| Crystal | Symmetry | Functional | Volume [Å³ per atom] |
|---|---|---|---|
| GaAl2B2As5 | R3m, #160 | optB88-vdW | 19.7 |
| Sc2Co2Al | Cmmm, #65 | r²SCAN | 16.6 |